DFT results

We ran r2SCAN on CuY2O4 (I4/mmm) and found that its E_hull is 31 meV atom⁻¹, its cohesion energy is 6.31 eV per atom and its mass per unit volume is 5.90 g cm⁻³. We ran PET-MAD-S 1.6 (machine-learned potential) on Cu2Pd3V (P4/mmm) and found that its V/N is 13.5 Å^3/atom. When Hg2Cu2Mg3P4 (P-3m1) is calculated with PET-OMat-S (machine-learned potential), the formation energy per atom is -0.17 eV per atom. We ran r2SCAN on Ag2Tl2TeS4 (C2/m) and found that its average volume of thallium atoms by Bader partitioning is 29.2 Å³, its average volume of silver atoms by Bader partitioning is 18.1 Å³, its average volume of tellurium atoms by Bader partitioning is 20.3 Å³ and its average volume of sulfur atoms by Bader partitioning is 25.3 Å³.